Computed values

crystal & symmetry & theory & result \\
\hline
BaMg2Sr2 & P4/mbm, #127 & r2SCAN meta-GGA & bare conduction-electron plasma energy E_p 2.97 eV; minimum unscreened ħω_p over polarizations 2.70 eV; lowest plasmon energy 8.31 eV; LSPR quality factor −ε′/ε″ (λ = 633 nm) 0.59; opaque-surface solar absorptance α_sol 38 %; light transmittance τ_v of a 10 nm layer 46 % \\
La3Ni3Sb4 & I-43d & r2SCAN meta-GGA & bare conduction-electron plasma energy E_p 1.33 eV; lowest plasmon energy 14.40 eV; opaque-surface solar absorptance α_sol 55 %; light transmittance τ_v of a 10 nm layer 30 %; average interband dielectric loss factor ε″ over the 800–2500 nm band 18 \\
CaLaSSe & R3m, #160 & r2SCAN+rVV10 & bare conduction-electron plasma energy E_p 3.82 eV; minimum unscreened ħω_p over polarizations 3.30 eV; lowest plasmon energy 1.68 eV; transparency bandwidth above the plasmon resonance 0.08 eV; opaque-surface solar absorptance α_sol 60 %; light transmittance τ_v of a 10 nm layer 81 % \\
HgMg6Pb2 & P-62m, #189 & r2SCAN meta-GGA & bare conduction-electron plasma energy E_p 4.64 eV; minimum unscreened ħω_p over polarizations 2.42 eV; lowest plasmon energy 11.28 eV; LSPR quality factor −ε′/ε″ (λ = 633 nm) 0.19; opaque-surface solar absorptance α_sol 32 %; light transmittance τ_v of a 10 nm layer 10 % \\
AgPt2V & P4/mmm, #123 & r2SCAN meta-GGA & bare conduction-electron plasma energy E_p 5.11 eV; lowest plasmon energy 10.69 eV; LSPR quality factor −ε′/ε″ (λ = 633 nm) 0.10; opaque-surface solar absorptance α_sol 33 %; light transmittance τ_v of a 10 nm layer 15 %; average interband dielectric loss factor ε″ over the 800–2500 nm band 47 \\
Nb12Sn3Zn & Pmmm, #47 & r2SCAN meta-GGA & bare conduction-electron plasma energy E_p 3.01 eV; minimum unscreened ħω_p over polarizations 2.95 eV; lowest plasmon energy 18.85 eV; LSPR quality factor −ε′/ε″ (λ = 633 nm) 0.06; opaque-surface solar absorptance α_sol 38 %; light transmittance τ_v of a 10 nm layer 19 % \\
Ca2NiRhZn & Imm2, #44 & r2SCAN meta-GGA & bare conduction-electron plasma energy E_p 4.18 eV; minimum unscreened ħω_p over polarizations 3.47 eV; lowest plasmon energy 7.51 eV; LSPR quality factor −ε′/ε″ (λ = 633 nm) 0.14; opaque-surface solar absorptance α_sol 44 %; light transmittance τ_v of a 10 nm layer 33 % \\
SrNi2P4 & I4/mmm & r2SCAN meta-GGA & bare conduction-electron plasma energy E_p 3.43 eV; minimum unscreened ħω_p over polarizations 3.16 eV; lowest plasmon energy 15.97 eV; opaque-surface solar absorptance α_sol 56 %; light transmittance τ_v of a 10 nm layer 35 %; width of the energy range where the principal components of Re ε differ in sign 0.00 eV \\
GaMgS4Sn & Imma, #74 & r2SCAN meta-GGA & bare conduction-electron plasma energy E_p 2.92 eV; minimum unscreened ħω_p over polarizations 2.28 eV; lowest plasmon energy 1.28 eV; transparency bandwidth above the plasmon resonance 0.27 eV; opaque-surface solar absorptance α_sol 73 %; light transmittance τ_v of a 10 nm layer 76 % \\
B2Rh7Sn3 & Cmmm, #65 & r2SCAN meta-GGA & bare conduction-electron plasma energy E_p 2.16 eV; minimum unscreened ħω_p over polarizations 1.48 eV; lowest plasmon energy 15.17 eV; LSPR quality factor −ε′/ε″ (λ = 633 nm) 0.12; opaque-surface solar absorptance α_sol 43 %; light transmittance τ_v of a 10 nm layer 22 % \\
In3Mn2Zr3 & P-62m, #189 & r2SCAN meta-GGA & bare conduction-electron plasma energy E_p 3.16 eV; minimum unscreened ħω_p over polarizations 2.33 eV; lowest plasmon energy 14.28 eV; LSPR quality factor −ε′/ε″ (λ = 633 nm) 0.04; opaque-surface solar absorptance α_sol 44 %; light transmittance τ_v of a 10 nm layer 25 % \\
C3GaTi2Zr2 & P6_3/mmc, #194 & r2SCAN meta-GGA & bare conduction-electron plasma energy E_p 3.20 eV; minimum unscreened ħω_p over polarizations 1.62 eV; lowest plasmon energy 16.25 eV; opaque-surface solar absorptance α_sol 49 %; light transmittance τ_v of a 10 nm layer 29 %; width of the energy range where the principal components of Re ε differ in sign 0.00 eV \\
AlPd6Y & P4/mmm, #123 & r2SCAN meta-GGA & bare conduction-electron plasma energy E_p 3.94 eV; minimum unscreened ħω_p over polarizations 3.82 eV; opaque-surface solar absorptance α_sol 43 %; light transmittance τ_v of a 10 nm layer 17 %; width of the energy range where the principal components of Re ε differ in sign 0.00 eV; average interband dielectric loss factor ε″ over the 800–2500 nm band 31 \\
AuIn2Ir2La5 & P4/mbm, #127 & r2SCAN meta-GGA & bare conduction-electron plasma energy E_p 2.54 eV; minimum unscreened ħω_p over polarizations 1.93 eV; lowest plasmon energy 11.78 eV; LSPR quality factor −ε′/ε″ (λ = 633 nm) 0.16; opaque-surface solar absorptance α_sol 42 %; light transmittance τ_v of a 10 nm layer 29 % \\
Cu7Pd5 & C2/m, #12 & r2SCAN meta-GGA & bare conduction-electron plasma energy E_p 5.96 eV; minimum unscreened ħω_p over polarizations 5.51 eV; LSPR quality factor −ε′/ε″ (λ = 633 nm) 0.57; opaque-surface solar absorptance α_sol 33 %; light transmittance τ_v of a 10 nm layer 27 %; width of the energy range where the principal components of Re ε differ in sign 0.00 eV \\
Ag2MgZn & Imm2, #44 & r2SCAN meta-GGA & bare conduction-electron plasma energy E_p 7.36 eV; minimum unscreened ħω_p over polarizations 5.87 eV; lowest plasmon energy 8.69 eV; LSPR quality factor −ε′/ε″ (λ = 633 nm) 1.2; opaque-surface solar absorptance α_sol 21 %; light transmittance τ_v of a 10 nm layer 23 % \\